Computed values

Si
functional: DFT (PBE)
unit cell volume: 163.7 Å³
number of atoms in the cell: 8
volume per atom: 20.46 Å³

hexagonal GeMn₂ (P6₃/mmc)
functional: r2SCAN meta-GGA
unit cell volume: 86.58 Å³
number of formula units Z: 2
volume per atom: 14.43 Å³

hexagonal SeTeW (P6₃mc)
functional: CHGNet 0.3.0+D3(BJ) (machine-learned potential)
unit cell volume: 133.4 Å³
number of formula units Z: 2

rhombohedral AuInNa₆S₄ (R3̄)
functional: PET-OMat-S (machine-learned potential)
volume of the unit cell (hexagonal axes, Z = 3): 924.8 Å³

monoclinic Rb₂S₂SeSn₂ (C2/m)
functional: r²SCAN+rVV10
cell volume V: 429.7 Å³
number of formula units Z: 2

tetragonal MoTi₇ (P4/mmm)
functional: PET-OMAD-S (machine-learned potential)
cell volume: 129.7 Å³
number of formula units Z: 1

α′-Ag₃In
functional: rVV10
conventional cell volume: 77.60 Å³
number of formula units Z: 1

orthorhombic Al₄As₂InP₃ (Imm2)
functional: GFN1-xTB (tight binding)
conventional cell volume: 445.6 Å³
number of atoms in the cell: 20

cubic BiCl₆Cs₂Li (Fm3̄m)
functional: r2SCAN meta-GGA
unit cell volume: 1188 Å³
number of formula units Z: 4

orthorhombic BaI₂ (Pnma)
functional: r2SCAN meta-GGA
cell volume: 518.5 Å³
number of atoms in the cell: 12

monoclinic PtSi₄Ta₃ (Pm)
functional: r2SCAN meta-GGA
unit-cell volume (Z = 1): 122.0 Å³

orthorhombic Ge₂HfO₈Ti (Cmmm)
functional: DFT (PBE)
volume of the conventional unit cell: 258.2 Å³
number of atoms in the cell: 24

cubic Lu₂O₃ (Ia3̄)
functional: PBE0
cell volume (80 atoms): 1122 Å³
volume per atom: 14.03 Å³

cubic Se₃W (Pm3̄m)
functional: PBE+D3(BJ)
conventional cell volume (4 atoms): 117.8 Å³

orthorhombic PSeZr (Immm)
functional: PET-OMat-S (machine-learned potential)
unit cell volume: 233.4 Å³
number of atoms in the cell: 12

CsLaMnCl6 (P312)
functional: r²SCAN+U+rVV10
cell volume V (9 atoms): 315.6 Å³

monoclinic C₆N₆O₃ (P2₁/c)
functional: rVV10
unit cell volume (Z = 4): 772.5 Å³
volume per atom: 12.88 Å³

orthorhombic ClSiY (Cmcm)
functional: r²SCAN+rVV10
cell volume: 298.3 Å³
number of formula units Z: 4

Ba3Pd3Zn3Ga2Si (Cm)
functional: PET-OMAD-S (machine-learned potential)
unit cell volume: 564.2 Å³
number of formula units Z: 2
volume per atom: 23.51 Å³

monoclinic AuSbSn₂ (C2/m)
functional: r2SCAN meta-GGA
unit cell volume: 206.3 Å³
number of atoms in the cell: 8

CuAl2-type NiTa₂
functional: DFT (PBEsol)
cell volume V: 182.5 Å³
number of atoms in the cell: 12
volume per atom: 15.21 Å³

RbSn (I41/acd)
functional: r2SCAN meta-GGA
unit cell volume: 2712 Å³
number of formula units Z: 32

tetragonal O₆ScTaZr (P4₂nm)
functional: MACE-MPA-0+D3(BJ) (machine-learned potential)
unit cell volume (18 atoms): 222.9 Å³

tetragonal AuCuSiTe₄Zn (I4̄)
functional: HSE06+D3
volume of the unit cell: 426.9 Å³
number of atoms in the cell: 16